First-principles data

r²SCAN gives AlCo4Mn2Si (space group No. 123) a magnetic moment per formula unit of 9.01 μB.
r2SCAN+U+rVV10 predicts that V2O2H2BrCl (space group No. 156) has a magnetic moment per formula unit of 0.00 μB.
r²SCAN predicts that Hf3Rh3Ge2As (space group P-62m) has a magnetic moment per formula unit of 0.00 μB.
PBE predicts that GaMnRb2O4 (space group No. 82) has a magnetic moment per formula unit of 0.00 μB.
r²SCAN gives SnNiEr (space group No. 62) (remark: 4f moments left out) a net moment of 0.00 μB/formula unit.
r²SCAN gives BeThB3 (space group No. 127) a total magnetic moment per formula unit of 0.00 μB.
r²SCAN gives GaIn2Sr3Ba3 (space group No. 189) a total magnetic moment of 1.97 μB/formula unit.
PBEsol gives NiSrBaO4 (space group No. 63) (remark: another spin order may be lower) a net magnetic moment of 0.53 μB/formula unit.
r²SCAN gives cubic Zn3N2 a total magnetic moment per formula unit of 0.00 μB.
r²SCAN predicts that MgSrBa6 (space group No. 139) has a net magnetic moment per f.u. of 0.01 μB.
r²SCAN gives Cu4NiGe (space group No. 11) a total spin moment of 0.00 μB/formula unit.
PBEsol predicts that Al20V2La (space group No. 227) has a total spin moment per formula unit of 0.00 μB.
r²SCAN gives Al4AgTi5 (space group No. 123) a net moment per formula unit of 0.00 μB.
LAK gives NbTiO4 (space group No. 119) a net moment per formula unit of 0.81 μB.
PBEsol gives Sn4Pd5CoHf4 (space group No. 111) a total magnetic moment per formula unit of 0.00 μB.
r2SCAN+rVV10 predicts that Sn16Zn7Cd8AgSb32 (space group No. 81) has a total magnetic moment per formula unit of 0.00 μB.
r²SCAN gives Co2ScB2 (space group No. 139) a total spin moment of 0.00 μB/formula unit.
r2SCAN+rVV10 gives SrGeS2 (space group P21/c) a total magnetic moment of 0.00 μB per formula unit.
PBE gives fluorite-type CrH2 (remark: not the ground state) a net magnetic moment of 0.88 μB/formula unit.
r²SCAN predicts that PbPt7PdIr (space group No. 139) has a net magnetic moment of 0.00 μB per formula unit.
r²SCAN gives Cr2Cs3H9 (space group No. 194) a net magnetic moment per f.u. of 0.00 μB.
PBEsol gives Fe2CaP2 (space group No. 139) a total spin moment of 0.00 μB/formula unit.
r2SCAN+rVV10 predicts that PuCu2Rb2Se4 (space group No. 12) has a total spin moment of 0.00 μB per formula unit.
r²SCAN gives Ag2P2O7 (space group C2/m) a net moment of 0.00 μB/formula unit.
r2SCAN+U predicts that quadruple perovskite Cr4Cu3YO12 has a net magnetic moment of 0.00 μB/formula unit.
r²SCAN predicts that Dy4CrGa12 (space group Im-3m) (remark: 4f moments left out; the magnetic order is undecided) has a total spin moment per formula unit of 3.13 μB.
r2SCAN+U gives NiAl2O4 (space group P4122) a magnetic moment per formula unit of 0.00 μB.
r²SCAN predicts that V5CoSi2 (space group P-4m2) has a total spin moment of 0.00 μB/formula unit.
r²SCAN gives MnLiN2 (space group No. 122) a total magnetic moment per formula unit of 0.00 μB.
r²SCAN gives TiNaCs2F6 (space group No. 225) a net magnetic moment per f.u. of 1.0 μB.
r²SCAN predicts that InMnLi2 (space group No. 225) has a total magnetic moment per formula unit of 4.17 μB.
r²SCAN gives CeZr2N4 (space group R-3m) a net magnetic moment per f.u. of 0.00 μB.